Simulation summary

crystal  symmetry  theory  result
ScCo₆P₄  P6̄m2, hexagonal  r2SCAN meta-GGA  field gradient Vzz (Sc) -2.10 ×10²¹ V/m²; field gradient's asymmetry (Sc) 0.00; quadrupole coupling size (Sc) 11.2 MHz; highest NQR line (Sc) 2.39 MHz
FePbGe  Ima2, orthorhombic  r2SCAN meta-GGA  net magnetic moment 0.70 μB per atom
CdI2-type SnSe₂  -  HSE06 with spin–orbit coupling  undoped Seebeck coefficient (600 K) -465 μV/K; undoped Seebeck coefficient (900 K) -361 μV/K
ScGa₅  Cmmm, orthorhombic  r2SCAN meta-GGA  electrons per atom (filled shells, Sc 3d) 2.1; band centre from the Fermi level (filled shells, Sc 3d) -2.21 eV; electrons per atom (filled shells, Ga 4s) 1.1; band centre from the Fermi level (filled shells, Ga 4s) -5.96 eV; electrons per atom (filled shells, Ga 4p) 2.0; band centre from the Fermi level (filled shells, Ga 4p) -4.12 eV